DFT results

compound; space group; system; theory; remark; result
amorphous La71Zr29 oxynitride with 31% N; -; -; r²SCAN; a learned potential made the glass; static dielectric constant 27.935
UH2Br; R-3m, rhombohedral; -; HSE06; -; calculated energy band gap of an isolated layer 1.69 eV
Al3Pt2U; P6/mmm, hexagonal; -; MACE-MPA-0 (machine-learned potential); not the ground state; lowest ω_opt(Γ) (< 0 if imaginary) 55.19 1/cm
IrCa4; I41/amd, tetragonal; -; r²SCAN; -; "Ca 3d contribution to N(EF) in states per eV per Ca atom 0.36; Ir 5d contribution to N(EF) in states per eV per Ir atom 0.19"
TbLiSe2; R-3m, rhombohedral; Tb vacancy defect, under the most favorable growth conditions for the defect; r2SCAN with HSE06 band edges; further charges may be stable; "energy of formation for net charge +1 with the electron chemical potential at the VBM 1.63 eV; energy of formation for net charge 0 with the electron chemical potential at the VBM 2.68 eV; energy of formation for net charge -1 with the electron chemical potential at the VBM 3.07 eV; energy of formation for net charge -2 with the electron chemical potential at the VBM 3.77 eV; energy of formation for net charge -3 with the electron chemical potential at the VBM 4.49 eV"
Cu2O; Fd-3m, cubic; holes; r2SCAN+SOC; The undoped crystal's own electrons and holes change the coefficient by 10 μV/K or more up to 10¹⁸ per cm³ at 900 K, and the second set's often at heavier doping and lower temperature too. Those values hang on the gap, and on giving electrons and holes the same relaxation time. r2SCAN usually makes a gap too narrow. HSE06 gives these bands a gap of 2.55 eV; "peak τ-scaled power factor σS²/τ at 300 K 12 ×10¹⁰ W/(m K² s); peak τ-scaled power factor σS²/τ at 600 K 34 ×10¹⁰ W/(m K² s); peak τ-scaled power factor σS²/τ at 900 K 55 ×10¹⁰ W/(m K² s)"
NbLaBa2O6; I4/m, tetragonal; -; HSE06; -; lowest ω_opt(Γ) (< 0 if imaginary) -52.42 1/cm
Al2Ti5N3; R-3m; -; r²SCAN; -; "bare plasma frequency ωpl 2.90 eV; √⟨v_F²⟩ 2.77 ×10⁵ m/s; product of resistivity and mean free path 17.6 ×10⁻¹⁶ Ω m²; minimum plasma frequency 2.23 eV; maximum plasma frequency 3.18 eV; product of resistivity and electron mean free path along the most favourable axis 14.6 ×10⁻¹⁶ Ω m²"
Y3AgSiS7; P63; at 600 K; r²SCAN; -; "lattice thermal conductivity κL in the a direction 0.77 W/m·K; b-axis lattice thermal conductivity 0.77 W/m·K; c-axis phonon thermal conductivity kph 1.4 W/m·K"
AgGa2; P-3m1; -; r²SCAN; -; "reflectivity for light of wavelength 450 nm 81 %; reflectivity for light of wavelength 550 nm 77 %; reflectivity for light of wavelength 633 nm 77 %; reflectivity for light of wavelength 650 nm 77 %"
MnNa2O2; C2/c, monoclinic; -; r2SCAN+U; -; "hull distance 0.0 meV per atom; ρ_calc 3.32 g/cm3"
CaLa2Zn; P4/mmm; -; r²SCAN; -; "real part of the dielectric function at 633 nm -8.3; imaginary part of the relative permittivity at 633 nm 14"
Fe2MnPb8F24; P21/c, monoclinic; -; r2SCAN+U shifted to the HSE06 gap; -; "n∞ 1.78; electronic dielectric constant 3.18; index of refraction at 589 nm 1.82; birefringence in the long-wavelength limit 0.034; birefringence value (Δn) at λ = 589 nm 0.047; Abbe no. 25"
Ga15RhGe4Sb8Te4; Cm, monoclinic; -; r2SCANh; -; total magnetic moment per atom 0.02 μ_B/atom
AlCuRu2; P4/mmm, tetragonal; -; PET-OMAD-S (machine-learned potential); without LO-TO splitting; ω_max(Γ) 347 1/cm
molybdenum mononitride (10-10) (P63mc)/InGaN2 (100) (Pmc21) [wurtzite (11-20)] stack; -; -; r2SCAN+rVV10 with HSE06 band edges; this method failed a lab check: a barrier's change between two metals on one substrate; "Schottky barrier to the conduction band -0.37 eV; Schottky barrier to the valence band 1.97 eV"